r2SCAN+U gives AgMn(SO4)2 (P-1) a largest atomic magnetic moment of 3.44 Bohr magnetons, a net magnetization of 0.31 T and an energy advantage of parallel spin alignment over the best alternative arrangement of 0.0 meV per magnetic atom.

r2SCAN gives KCr2Si2O8 (C2/m) (remark: the magnetic order is undecided) a largest atomic magnetic moment of 2.09 Bohr magnetons, a net magnetization of 0.45 T, an unsigned degree of spin polarisation at EF of 100 % and an energy advantage of parallel spin alignment over the best alternative arrangement of 0.0 meV per magnetic atom.

r2SCAN+U gives MnV2O7 (P63/m) a largest atomic magnetic moment of 2.56 Bohr magnetons, a net magnetization of 0.00 T and an energy advantage of parallel spin alignment over the best alternative arrangement of -1 meV per magnetic atom.

r2SCAN predicts that Mn(NH2)2 (C2/m) has a largest atomic magnetic moment of 3.79 Bohr magnetons, a net magnetization of 0.00 T and an energy advantage of parallel spin alignment over the best alternative arrangement of -262 meV per magnetic atom.

r2SCAN+rVV10 predicts that Ac6RuI10 (P-1) has a largest atomic magnetic moment of 0.26 Bohr magnetons, a net magnetization of 0.00 T and an energy advantage of parallel spin alignment over the best alternative arrangement of -21 meV per magnetic atom.

r2SCAN gives KBi2FeO6 (R3) a largest atomic magnetic moment of 3.75 Bohr magnetons, a net magnetization of 0.00 T and an energy advantage of parallel spin alignment over the best alternative arrangement of -131 meV per magnetic atom.

r2SCAN predicts that BaYCo2O5 (Pmma) has a largest atomic magnetic moment of 2.53 Bohr magnetons, a net magnetization of 0.00 T and an energy advantage of parallel spin alignment over the best alternative arrangement of -187 meV per magnetic atom.

r2SCAN+U gives Pb3FeAs8O24 (P2/m) (remark: the magnetic order is undecided) a largest atomic magnetic moment of 3.64 Bohr magnetons, a net magnetization of 0.11 T and an energy advantage of parallel spin alignment over the best alternative arrangement of 0.0 meV per magnetic atom.

r2SCAN+U+rVV10 gives VMoCl6 (R-3) a largest atomic magnetic moment of 2.16 Bohr magnetons, a net magnetization of 0.34 T and an energy advantage of parallel spin alignment over the best alternative arrangement of 8 meV per magnetic atom.

r2SCAN+U gives SrCrF4 (I4/mcm) (remark: the magnetic order is undecided) a largest atomic magnetic moment of 3.07 Bohr magnetons, a net magnetization of 0.53 T and an energy advantage of parallel spin alignment over the best alternative arrangement of 0.0 meV per magnetic atom.

r2SCAN+U predicts that KCoO2 (Pca21) has a largest atomic magnetic moment of 2.67 Bohr magnetons, a net magnetization of 0.00 T and an energy advantage of parallel spin alignment over the best alternative arrangement of -131.4 meV per magnetic atom.

r2SCAN+rVV10 predicts that K4CrSe2Cl3 (R-3m) (remark: the magnetic order is undecided) has a largest atomic magnetic moment of 3.12 Bohr magnetons, a net magnetization of 0.13 T and an energy advantage of parallel spin alignment over the best alternative arrangement of 0.0 meV per magnetic atom.

r2SCAN predicts that MnCN2 (manganese carbodiimide) (F222) has a largest atomic magnetic moment of 3.91 Bohr magnetons, a net magnetization of 0.00 T and an energy advantage of parallel spin alignment over the best alternative arrangement of -147.8 meV per magnetic atom.

r2SCAN+U predicts that KMnVO4 (Pc) has a largest atomic magnetic moment of 3.98 Bohr magnetons, a net magnetization of 0.00 T and an energy advantage of parallel spin alignment over the best alternative arrangement of -5.6 meV per magnetic atom.

r2SCAN gives GaMoO3 (P-1) a largest atomic magnetic moment of 1.14 Bohr magnetons, a net magnetization of 0.00 T and an energy advantage of parallel spin alignment over the best alternative arrangement of -152 meV per magnetic atom.

r2SCAN predicts that BaCuF4 (Cmc21) has a largest atomic magnetic moment of 0.74 Bohr magnetons, a net magnetization of 0.00 T and an energy advantage of parallel spin alignment over the best alternative arrangement of -32 meV per magnetic atom.